DFT results

Within r²SCAN, Hf<sub>2</sub>Pd<sub>3</sub>Pt<sub>3</sub> (Pmmm, orthorhombic) is found to have a mean Bader charge on hafnium atoms of 1.94 e, a mean Bader charge on palladium atoms of -0.44 e and a mean Bader charge on platinum atoms of -0.86 e.

CuCd<sub>2</sub>GaTe<sub>4</sub> (I-4, tetragonal) was studied in r2SCAN, on the structure from HSEsol, where its ε<sub>∞</sub> (r2SCAN) equals 9.20.

KNaSe (Pnma, orthorhombic) was studied in r2SCAN+rVV10, where its effective mass of electrons equals 0.27 m_0.

Within r2SCAN+rVV10, Pm-3m Ti3AlN(110) on F-43m ZnSe(110) (remark: this method failed a lab check: work of separation) is found to have a work of interfacial separation of 2.65 J/m^2.

A Si self-interstitial in Cd<sub>3</sub>SiO<sub>5</sub> (P4/nmm, tetragonal) was studied in r2SCAN with HSE06 band edges (remark: further charges may be stable), where its charge-state transition level (+/2+) referenced to the VBM equals 2.45 eV, its charge-state transition level (+/2+) under the CBM equals 0.07 eV, its charge-state transition level (0/+) referenced to the VBM equals 2.50 eV and its charge-state transition level (0/+) under the CBM equals 0.02 eV.

LaNi2Si (R-3m) was studied in r²SCAN, where its L* value equals 79, its CIELAB a* equals 3, its b* coordinate in CIELAB colour space equals 7 and its C* equals 7.

Within r²SCAN, LaPd2Ag (R-3m) is found to have a d<sub>NN</sub>(Pd–Ag) of 2.73 Å and a d<sub>NN</sub>(La–Pd) of 2.94 Å.

PtAs<sub>2</sub> (Pa-3, cubic) was studied in revPBE+D3, where its elastic stiffness coefficient c<sub>33</sub> equals 333 GPa, its elastic stiffness coefficient c<sub>44</sub> equals 74.8 GPa and its elastic stiffness coefficient c<sub>66</sub> equals 74.8 GPa.

Na3Tl3CaBr8 (R-3m) was studied in r2SCAN+rVV10, where its ab-plane hole mass equals 2.1 m_0 and its effective hole mass along the crystallographic c axis equals 0.39 m_0.

Fe3Pd2Pt (Cmmm) was studied in r²SCAN, where its volume per atom equals 13.8 Å3/atom.

C<sub>14</sub>H<sub>15</sub>NO<sub>6</sub> (P-1, triclinic) was studied in r2SCAN+rVV10, where its electron effective mass m<sub>e</sub>* at 7° to [1−10] equals 14 m_0.

Interstitial H in AgBi3O2(PO4)2 (P1) was studied in HSE, where its charge-state transition level (−/+) referenced to the VBM equals 2.86 eV and its charge-state transition level (−/+) under the CBM equals 0.86 eV.

Within r²SCAN, the (110) surface of DyMoO4Cl (C2/m) (ending in Cl over O) (remark: 4f levels left out) is found to have an occupied surface-state level above the bulk VBM of 0.25 eV and an isotropic part of the surface stress tensor (positive for tension) of 0.2 N/m.

Ba16BeV7F48 (P-1) was studied in r2SCAN+U, where its shear modulus of elasticity equals 18 GPa and its Young's modulus of elasticity equals 46 GPa.

Within r2SCAN with HSE06 band edges, a Ge vacancy in Ge(SeO<sub>3</sub>)<sub>2</sub> (P2<sub>1</sub>/c, monoclinic) (Δμ at the growth limit of lowest defect ΔH<sub>f</sub>) is found to have a defect formation energy at mid-gap of 5.32 eV.

Zr8Rh (I4/mmm) was studied in r²SCAN, where its mean Bader charge on zirconium atoms equals 0.24 e and its mean Bader charge on rhodium atoms equals -1.90 e.

MgMnGa<sub>2</sub>O<sub>6</sub> (R3, rhombohedral) was studied in r2SCAN+U and HSE06, where its largest longitudinal piezoelectric stress constant equals 0.62 C/m², its maximum longitudinal piezoelectric strain constant equals 2.9 pC/N, its largest shear piezoelectric modulus d equals 5.3 pC/N, its magnitude of the hydrostatic piezoelectric coefficient d<sub>h</sub> equals 1.0 pC/N, its maximum longitudinal g coefficient equals 26.3 mV m/N and its highest thickness coupling coefficient k_t² equals 1.0 %.

RhPd<sub>5</sub>In<sub>2</sub> (Pbam, orthorhombic) was studied in r²SCAN, where its ⟨V<sub>Bader</sub>⟩(Rh) equals 16.4 Å^3, its ⟨V<sub>Bader</sub>⟩(Pd) equals 16.3 Å^3 and its ⟨V<sub>Bader</sub>⟩(In) equals 14.4 Å^3.

BaMoSe<sub>3</sub> (P6<sub>3</sub>/mmc, hexagonal) (2 GPa) was studied in MS1, where its density of states within about 0.2 eV of the Fermi energy equals 0.389 states/eV per atom, its spin polarization near E<sub>F</sub> equals 64.83 % and its largest atomic spin magnetic moment equals 1.323 μB.

Within HSE06@PBE, Cd<sub>6</sub>S<sub>2</sub>Se<sub>3</sub>Te (Pm, monoclinic) (uniaxial [001] strain of -1.6%) is found to have a theoretical bandgap energy of 1.13 eV.

Within r²SCAN, ilmenite-type LiNbO3 (R-3) is found to have a total magnetic moment per atom of 0.00 μB per atom.

Rb<sub>2</sub>ICl (R-3m, rhombohedral) was studied in r2SCAN+rVV10, where its theoretical E<sub>g</sub>^dir equals 4.31 eV and its theoretical band gap including spin-orbit coupling equals 4.00 eV.

Within strained cells' stresses (r2SCAN), stannite Cu<sub>2</sub>CdSiTe<sub>4</sub> (I-42m, tetragonal) (temperature: 900, bands: hse06, carriers: electrons, doping: 19) is found to have a longitudinal (P-wave) modulus fed into AMSET of 85 GPa.

Within r2SCAN+rVV10, Nb<sub>2</sub>NiSe<sub>5</sub> (Cmcm, orthorhombic) is found to have a solar absorptance of an opaque sample of 60 %, a daylight transmittance of a 10 nm film of 39 %, a spectral extent of optical hyperbolicity of 0.12 eV and a mean imaginary part of the interband dielectric function from 800 to 2500 nm of 11.